InCu3O2(1 1 0) surface [Cmce, no. 64], slab thickness = 6.9 Å | HSE06 | E_vac − E_CBM 3.90 eV
potassium lanthanum sulfide (KLaS2) [R-3m, no. 166], (11-20) face, slab thickness = 8.5 Å | r2SCAN | E_vac − E_CBM 1.68 eV